Sm2US5 (Pnma) | DFT (r2SCAN) (remark: 4f levels left out) | energy above the hull (EAH) 0.0 meV/atom | volumetric mass density 6.50 g/cm^3 | μ_net without 4f moments 2 μB per formula unit
Na2LiTlCl4 (Cmcm) | r2SCAN+rVV10 | energy above the hull (EAH) 27 meV/atom | cohesion energy 3.32 eV/atom | volumetric mass density 3.52 g/cm^3 | formation enthalpy with spin-orbit coupling -1.858 eV/atom
CuPSe3 (C2/m) | r2SCAN+rVV10 | energy above the hull (EAH) 0.0 meV/atom | cohesion energy 3.29 eV/atom | volumetric mass density 4.91 g/cm^3
K4CrNp3S8 (R-3m) | r2SCAN+rVV10 | energy above the hull (EAH) 50 meV/atom | cohesion energy 4.65 eV/atom | volumetric mass density 4.82 g/cm^3 | formation enthalpy with spin-orbit coupling -1.697 eV/atom
Sr3Ir2O9 (R-3c) | DFT (r2SCAN) | energy above the hull (EAH) 26 meV/atom | cohesion energy 5.09 eV/atom | volumetric mass density 7.21 g/cm^3 | formation enthalpy with spin-orbit coupling -1.874 eV/atom
Ag2AmBr8 (C2/m) | r2SCAN+rVV10 | energy above the hull (EAH) 93 meV/atom | cohesion energy 2.64 eV/atom | volumetric mass density 5.02 g/cm^3 | formation enthalpy with spin-orbit coupling -0.767 eV/atom
C15H18ClNO4S (P21) | r2SCAN+rVV10 | energy above the hull (EAH) 191 meV/atom | cohesion energy 4.74 eV/atom | volumetric mass density 1.44 g/cm^3
CaHf(PO4)2 (C2/m) | DFT (r2SCAN) | energy above the hull (EAH) 35 meV/atom | cohesion energy 6.21 eV/atom | volumetric mass density 4.33 g/cm^3 | formation enthalpy with spin-orbit coupling -3.049 eV/atom
CoSnF4 (C2) | r2SCAN+U | energy above the hull (EAH) 48 meV/atom | volumetric mass density 4.81 g/cm^3 | formation enthalpy with spin-orbit coupling -2.338 eV/atom
LiNb3O8 (P21/c) | DFT (r2SCAN) | energy above the hull (EAH) 0.0 meV/atom | cohesion energy 6.50 eV/atom | volumetric mass density 4.99 g/cm^3
YAgCr2O8 (I-4m2) | DFT (r2SCAN) | energy above the hull (EAH) 1 meV/atom | cohesion energy 5.16 eV/atom | volumetric mass density 4.44 g/cm^3
Ba3CdSi2O8 (P-3m1) | DFT (r2SCAN) | energy above the hull (EAH) 7 meV/atom | cohesion energy 5.77 eV/atom | volumetric mass density 5.59 g/cm^3
UNpO5 (C2/c) | DFT (r2SCAN) | energy above the hull (EAH) 38 meV/atom | cohesion energy 6.83 eV/atom | volumetric mass density 8.20 g/cm^3 | formation enthalpy with spin-orbit coupling -3.429 eV/atom
KCo(SeO4)2 (C2/m) | r2SCAN+U | energy above the hull (EAH) 11 meV/atom | volumetric mass density 3.62 g/cm^3
Li3VF6 (Pna21) | r2SCAN+U | energy above the hull (EAH) 0.0 meV/atom | volumetric mass density 3.07 g/cm^3
C8H11N3O4 (P21) | r2SCAN+rVV10 | energy above the hull (EAH) 138 meV/atom | cohesion energy 4.80 eV/atom | volumetric mass density 1.61 g/cm^3
MnZr2TaO8 (C2/m) | r2SCAN+U | energy above the hull (EAH) 56 meV/atom | volumetric mass density 6.27 g/cm^3 | formation enthalpy with spin-orbit coupling -3.221 eV/atom
SrEu2(PO4)2 (R-3m) | DFT (r2SCAN) | energy above the hull (EAH) 8 meV/atom | cohesion energy 5.86 eV/atom | volumetric mass density 5.83 g/cm^3
InCm2SbO7 (Imma) | DFT (r2SCAN) | energy above the hull (EAH) 0.0 meV/atom | cohesion energy 5.57 eV/atom | volumetric mass density 9.37 g/cm^3 | M_tot 0.00 μB per formula unit | formation enthalpy with spin-orbit coupling -2.603 eV/atom
TlVCl6 (R-3) | r2SCAN+rVV10 | energy above the hull (EAH) 45 meV/atom | cohesion energy 3.17 eV/atom | volumetric mass density 4.05 g/cm^3 | formation enthalpy with spin-orbit coupling -1.253 eV/atom
C12H20N6O8S2Zn (C2/m) | r2SCAN+rVV10 | energy above the hull (EAH) 333 meV/atom | cohesion energy 4.37 eV/atom | volumetric mass density 1.66 g/cm^3
FrCe2Br8 (P-1) | r2SCAN+U | energy above the hull (EAH) 45 meV/atom | volumetric mass density 4.41 g/cm^3
CdNi2AsO6 (P1) | r2SCAN+U | energy above the hull (EAH) 73 meV/atom | volumetric mass density 6.43 g/cm^3
Tb2SiO4Se (Pbcm) | DFT (r2SCAN) (remark: 4f levels left out) | energy above the hull (EAH) 0.0 meV/atom | volumetric mass density 7.16 g/cm^3